DFT results

crystal  symmetry  method  result
NiFeB$_{2}$  Pmn2$_{1}$  PET-OMat-S (machine-learned potential)  cell volume (8 atoms) 63.43 Å³
Ba2H3PO3(HPO3)2  P1  r²SCAN  conventional cell volume 274.4 Å³; number of formula units Z 1
W$_{7}$Al  P4/mmm  GFN1-xTB (tight binding)  unit cell volume (8 atoms) 132.6 Å³
TiW2O7  P-1  HSE06+D3  cell volume V (40 atoms) 435.6 Å³
zinc germanium nitride  R$\bar{3}$m  PET-MAD-S 1.6+D3(BJ) (machine-learned potential)  cell volume V (hexagonal axes, 12 atoms) 112.5 Å³; volume per atom 9.373 Å³
Yb$_{2}$Ba$_{3}$O$_{5}$Te  P4/mmm  r²SCAN  volume of the unit cell (11 atoms) 225.8 Å³; volume per atom 20.53 Å³
Pt$_{4}$VTi  Pmmm  PBEsol  volume of the conventional unit cell 87.30 Å³; number of formula units Z 1
VAlCs$_{2}$Te$_{4}$  C2  LDA  unit cell volume (16 atoms) 593.7 Å³
AlIn$_{3}$P$_{4}$  R$\bar{3}$m  PET-OMat-S (machine-learned potential)  volume of the unit cell (hexagonal axes) 476.4 Å³; number of formula units Z 3; volume per atom 19.85 Å³
Pd$_{4}$TiGe$_{3}$  I4/mmm  HSE06  volume of the unit cell 244.7 Å³; number of formula units Z 2
GaTi$_{3}$N$_{2}$  P6$_{3}$/mmc  PBEsol  cell volume (Z = 2) 138.5 Å³
YZn3Ga2  C2/m  r²SCAN  conventional cell volume 422.2 Å³; number of formula units Z 4
zinc aluminate spinel  -  PBE  unit cell volume (Z = 8) 549.2 Å³
Al$_{4}$CuRh$_{2}$  P4/mmm  PET-MAD-S 1.6 (machine-learned potential)  unit-cell volume (7 atoms) 102.1 Å³
Na2Ag2SeTe  P-6m2  N12  cell volume (6 atoms) 145.4 Å³; volume per atom 24.23 Å³
Co3AsTe4  I-42m  PBEsol  volume of the conventional unit cell 376.0 Å³; number of atoms in the cell 16
Zn$_{2}$BeMgTe$_{4}$  P3m1  AM05  conventional cell volume (Z = 1) 223.9 Å³
Sb$_{4}$TeSe$_{3}$Cl$_{4}$  P3m1  r2SCAN+D3(BJ)  unit cell volume (12 atoms) 352.9 Å³
hexagonal copper(II) selenide  -  r²SCAN  volume of the unit cell 238.6 Å³; number of atoms in the cell 12; volume per atom 19.88 Å³
CsNaMgO2  C2/c  r2SCAN-L  cell volume (20 atoms) 332.5 Å³; volume per atom 16.63 Å³
ZnCd$_{2}$MgS$_{4}$  Pmmm  SevenNet-0 (machine-learned potential)  unit cell volume 153.9 Å³; number of formula units Z 1; volume per atom 19.23 Å³
magnesium metavanadate  C2/m  HSEsol  volume of the conventional unit cell 229.7 Å³; number of formula units Z 2
Co$_{3}$YB$_{2}$  P6/mmm  BEEF-vdW  cell volume V (6 atoms) 65.94 Å³
Cu$_{2}$BeI$_{4}$  I$\bar{4}$2m  HSE06  cell volume 427.6 Å³; number of formula units Z 2
Ca4Ta6O19  I23  r²SCAN  cell volume V (58 atoms) 793.4 Å³
vanadium(III) fluoride  Pm$\bar{3}$m  PET-OMat-S (machine-learned potential)  cell volume V (Z = 1) 61.26 Å³
SnTi$_{3}$O$_{8}$  C222  AM05  unit cell volume (Z = 2) 292.8 Å³; volume per atom 12.20 Å³
Ni$_{2}$TlSbTe$_{2}$  P6$_{3}$/mmc  r²SCAN  unit-cell volume 279.4 Å³; number of formula units Z 2
Ni6IrCo  P4/mmm  MACE-MPA-0 (machine-learned potential)  unit cell volume (8 atoms) 91.86 Å³
HgAgSCl  Pmma  HSE06  cell volume (16 atoms) 428.8 Å³
GaIn$_{4}$As$_{5}$  R3m  PBE  cell volume (hexagonal axes) 853.2 Å³; number of formula units Z 3
Na$_{2}$GeBrCl$_{3}$  Cm  r2SCAN+rVV10  unit-cell volume (Z = 2) 358.8 Å³; volume per atom 25.63 Å³